First-principles data

[r2SCAN] Mn₈Fe₃N₈ (space group C2/m): theoretical E_gap = 0.00 eV